First-principles data

Formula  Space group  Functional  Remark  Result
B20 manganese monosilicide  No. 198  rev-vdW-DF2  -  total spin moment 0.95 μB per formula unit
Sb$_2$Te  No. 15  r2SCAN+D4  -  total spin moment 0.00 μB per formula unit
calcium peroxide  No. 15  r2SCAN+rVV10  -  magnetic moment 0.00 μB per formula unit
Zr3AsSe  Pnma  r2SCAN  -  magnetic moment per formula unit 0.00 μB
K3OF  R-3  r2SCAN  -  net moment 0.00 μB/formula unit
ScTi  No. 57  r2SCAN  -  total spin moment 0.00 μB/formula unit
MnRhAl  P4/mmm  r2SCAN  -  net magnetic moment per formula unit 0.00 μB
YNiRuIrPdZn  No. 129  r2SCAN  -  magnetic moment 0.00 μB/formula unit
In$_2$W$_2$O$_7$  No. 14  r2SCAN+U+rVV10  -  magnetic moment 0.00 μB per formula unit
TcIn$_7$Ga$_{24}$P$_{32}$  No. 215  r2SCANh  -  net moment 0.00 μB/formula unit
Co6SiBi4  P63/mmc  PBE  -  total magnetic moment 0.00 μB/formula unit
Na$_2$LaCeTi$_4$O$_{12}$  No. 5  r2SCAN+U  -  total magnetic moment per formula unit 1.0 μB
BiInTe  No. 55  r2SCAN+rVV10  -  magnetic moment per formula unit 0.00 μB
RbMnSb  No. 129  TASK  -  magnetic moment per formula unit 0.00 μB
magnesium sulfide  No. 216  r2SCAN+rVV10  -  magnetic moment 0.00 μB per formula unit
MnFeAl  P4/nmm  optB88-vdW+SOC  other calculations of this phase find no net moment  magnetic moment 1.74 μB/formula unit
Cd$_7$NiO$_8$  No. 8  r2SCAN  another spin order may be lower  magnetic moment 2.03 μB/formula unit
Cs$_2$LiNpBr$_6$  No. 225  r2SCAN+rVV10  -  magnetic moment 4.0 μB per formula unit
LiPd$_6$Pt  No. 225  r2SCAN  the magnetic order is undecided  net magnetic moment per formula unit 1.26 μB
Fe$_5$GeB$_2$  No. 140  r2SCAN  -  net magnetic moment per formula unit 11.67 μB
LiCu$_3$HfS$_4$  No. 215  HSE06  -  magnetic moment 0.00 μB/formula unit
Mn$_3$Nb$_4$O$_{13}$  No. 8  r2SCAN  another spin order may be lower  net magnetic moment per formula unit 5.0 μB
CaMg$_2$BN$_3$  No. 123  PBE  -  total magnetic moment 0.00 μB/formula unit
RbLiCd$_2$Bi$_2$  No. 164  r2SCAN  -  magnetic moment 0.00 μB/formula unit
Ca$_6$YIr$_2$  No. 15  PBE  -  net magnetic moment 0.00 μB/formula unit
Ti$_3$In$_2$  No. 166  SCAN+rVV10  other calculations of this phase find no net moment  net magnetic moment per formula unit 2.43 μB
MnCo$_3$As$_4$  No. 10  r2SCAN  -  magnetic moment 5.75 μB/formula unit
LuMn$_2$O$_5$  No. 55  r2SCAN+U  -  net magnetic moment 0.00 μB/formula unit
LaCoC  No. 131  r2SCAN  -  net moment per formula unit 0.00 μB
Ca$_2$MgMoO$_6$  No. 146  r2SCAN  -  magnetic moment per formula unit 0.00 μB
SbAs3Te6  P21/m  r2SCAN+rVV10  -  net moment per formula unit 0.00 μB
NaCa$_3$Ag$_2$P$_3$  No. 38  r2SCAN  -  magnetic moment 0.00 μB per formula unit